Computed values

B migration by the interstitial mechanism in TiO2 (anatase, charge +3) was studied in RPA+ on r2SCAN's orbitals (remark: this method missed its lab check), where its migration energy E$_m$ for 3D transport equals 1.21 eV. Interstitial manganese diffusion in monoclinic gallia in C2/m (β-phase, q=+3, unpaired electrons: 4) was studied in DFT-r2SCAN, where its migration barrier E$_m$ in the [0 1 0] direction equals 0.60 eV and its E$_m$ (3D, upper bound) equals 1.31 eV.